Calculated properties

Within r2SCAN+rVV10, Sr3P2 (space group I-42d) (at 300 K) is found to have a lattice thermal conductivity within one 100 nm grain (a) of 1.0 W/(m K), a lattice thermal conductivity within one 100 nm grain (b) of 1.0 W/(m K) and a lattice thermal conductivity within one 100 nm grain (c) of 0.99 W/(m K).
tetragonal ClLaO (space group P4/nmm) (at a temperature of 600 K) was studied in r²SCAN, where its lattice thermal conductivity within one 100 nm grain (a) equals 2.9 W/(m K), its lattice thermal conductivity within one 100 nm grain (b) equals 2.9 W/(m K) and its lattice thermal conductivity within one 100 nm grain (c) equals 0.91 W/(m K).
Within r²SCAN, CaO4W (space group P2/c) (at a temperature of 600 K) is found to have a lattice thermal conductivity within one 100 nm grain (a) of 1.8 W/(m K), a lattice thermal conductivity within one 100 nm grain (b) of 1.2 W/(m K) and a lattice thermal conductivity within one 100 nm grain (c) of 2.2 W/(m K).
Within r²SCAN, orthorhombic CaHfO3 (at a temperature of 600 K) is found to have a lattice thermal conductivity within one 100 nm grain (a) of 2.1 W/(m K), a lattice thermal conductivity within one 100 nm grain (b) of 2.4 W/(m K) and a lattice thermal conductivity within one 100 nm grain (c) of 2.3 W/(m K).
O6Sb2Sr (space group P6_3/mcm) (at a temperature of 300 K) was studied in r²SCAN, where its lattice thermal conductivity within one 100 nm grain (a) equals 8.4 W/(m K), its lattice thermal conductivity within one 100 nm grain (b) equals 8.4 W/(m K) and its lattice thermal conductivity within one 100 nm grain (c) equals 3.6 W/(m K).
MoSeTe (space group R3m) (at a temperature of 300 K) was studied in r2SCAN+rVV10, where its lattice thermal conductivity within one 100 nm grain (a) equals 15 W/(m K), its lattice thermal conductivity within one 100 nm grain (b) equals 15 W/(m K) and its lattice thermal conductivity within one 100 nm grain (c) equals 0.89 W/(m K).
O6RhSr3Tb (space group R-3c) (at a temperature of 600 K) was studied in r²SCAN, where its lattice thermal conductivity within one 100 nm grain (a) equals 1.9 W/(m K), its lattice thermal conductivity within one 100 nm grain (b) equals 1.9 W/(m K) and its lattice thermal conductivity within one 100 nm grain (c) equals 3.1 W/(m K).
CaCrMg2N4 (space group Pmn2_1) (at a temperature of 300 K) was studied in r²SCAN, where its lattice thermal conductivity within one 100 nm grain (a) equals 7.1 W/(m K), its lattice thermal conductivity within one 100 nm grain (b) equals 4.3 W/(m K) and its lattice thermal conductivity within one 100 nm grain (c) equals 6.6 W/(m K).
AsCaSbSrZn (space group Cmc2_1) (at a temperature of 300 K) was studied in r2SCAN+rVV10, where its lattice thermal conductivity within one 100 nm grain (a) equals 1.8 W/(m K), its lattice thermal conductivity within one 100 nm grain (b) equals 0.99 W/(m K) and its lattice thermal conductivity within one 100 nm grain (c) equals 1.4 W/(m K).
Ca2MoO6Ta (space group P2_1/c) (at a temperature of 300 K) was studied in r2SCAN+U, where its lattice thermal conductivity within one 100 nm grain (a) equals 4.4 W/(m K), its lattice thermal conductivity within one 100 nm grain (b) equals 4.2 W/(m K) and its lattice thermal conductivity within one 100 nm grain (c) equals 4.3 W/(m K).
GaGeSe (space group R-3m) (at a temperature of 300 K) was studied in r2SCAN+rVV10, where its lattice thermal conductivity within one 100 nm grain (a) equals 10 W/(m K), its lattice thermal conductivity within one 100 nm grain (b) equals 10 W/(m K) and its lattice thermal conductivity within one 100 nm grain (c) equals 0.74 W/(m K).
Within r2SCAN+rVV10, AlPTe4 (space group P-42c) (at a temperature of 300 K) is found to have a lattice thermal conductivity within one 100 nm grain (a) of 0.75 W/(m K), a lattice thermal conductivity within one 100 nm grain (b) of 0.75 W/(m K) and a lattice thermal conductivity within one 100 nm grain (c) of 0.49 W/(m K).
I6O18Rb2Zr (space group R-3) (at a temperature of 300 K) was studied in r²SCAN, where its lattice thermal conductivity within one 100 nm grain (a) equals 0.98 W/(m K), its lattice thermal conductivity within one 100 nm grain (b) equals 0.98 W/(m K) and its lattice thermal conductivity within one 100 nm grain (c) equals 0.94 W/(m K).
Within r2SCAN+rVV10, BaIn2P2 (space group P63/mmc) (at 600 K) is found to have a lattice thermal conductivity within one 100 nm grain (a) of 2.6 W/(m K), a lattice thermal conductivity within one 100 nm grain (b) of 2.6 W/(m K) and a lattice thermal conductivity within one 100 nm grain (c) of 1.6 W/(m K).
Within r2SCAN+U, K2MnO11U3 (space group R-3c) (at a temperature of 300 K) is found to have a lattice thermal conductivity within one 100 nm grain (a) of 1.9 W/(m K), a lattice thermal conductivity within one 100 nm grain (b) of 1.9 W/(m K) and a lattice thermal conductivity within one 100 nm grain (c) of 1.6 W/(m K).
Within r2SCAN+U, BaFe2GdO5 (space group Pmma) (at a temperature of 300 K) is found to have a lattice thermal conductivity within one 100 nm grain (a) of 2.5 W/(m K), a lattice thermal conductivity within one 100 nm grain (b) of 3.5 W/(m K) and a lattice thermal conductivity within one 100 nm grain (c) of 2.2 W/(m K).
BrCuO2Sr2 (space group R-3m) (at a temperature of 300 K) was studied in r²SCAN, where its lattice thermal conductivity within one 100 nm grain (a) equals 4.2 W/(m K), its lattice thermal conductivity within one 100 nm grain (b) equals 4.2 W/(m K) and its lattice thermal conductivity within one 100 nm grain (c) equals 3.5 W/(m K).
Al2InSb3 (space group Cc) (at a temperature of 300 K) was studied in r2SCAN+rVV10, where its lattice thermal conductivity within one 100 nm grain (a) equals 4.9 W/(m K), its lattice thermal conductivity within one 100 nm grain (b) equals 4.1 W/(m K) and its lattice thermal conductivity within one 100 nm grain (c) equals 4.8 W/(m K).
ZnCo4O8 (space group C2/m) (at 600 K) was studied in r2SCAN+U, where its lattice thermal conductivity within one 100 nm grain (a) equals 6.1 W/(m K), its lattice thermal conductivity within one 100 nm grain (b) equals 6.7 W/(m K) and its lattice thermal conductivity within one 100 nm grain (c) equals 2.6 W/(m K).
Zn3GaCr8S16 (space group R3m) (at 600 K) was studied in r²SCAN (remark: metallic, and in good metals electrons carry most of the heat; the lattice part leaves out scattering by electrons, so may be too high), where its lattice thermal conductivity within one 100 nm grain (a) equals 4.6 W/(m K), its lattice thermal conductivity within one 100 nm grain (b) equals 4.6 W/(m K) and its lattice thermal conductivity within one 100 nm grain (c) equals 4.8 W/(m K).
Within r2SCAN+rVV10, RbHf2Br9 (space group P2/c) (at 300 K) is found to have a lattice thermal conductivity within one 100 nm grain (a) of 0.26 W/(m K), a lattice thermal conductivity within one 100 nm grain (b) of 0.21 W/(m K) and a lattice thermal conductivity within one 100 nm grain (c) of 0.25 W/(m K).
K3ZrIr2O9 (space group P63/mmc) (at 300 K) was studied in r²SCAN, where its lattice thermal conductivity within one 100 nm grain (a) equals 2.7 W/(m K), its lattice thermal conductivity within one 100 nm grain (b) equals 2.7 W/(m K) and its lattice thermal conductivity within one 100 nm grain (c) equals 3.2 W/(m K).
Within r2SCAN+rVV10, PdS2 (space group C2/m) (at 600 K) is found to have a lattice thermal conductivity within one 100 nm grain (a) of 0.43 W/(m K), a lattice thermal conductivity within one 100 nm grain (b) of 12 W/(m K) and a lattice thermal conductivity within one 100 nm grain (c) of 4.9 W/(m K).